Calculated properties

At the DFT (r2SCAN) level, SrCaFeO4 (space group I4mm) shows a magnon bandwidth of 314 meV.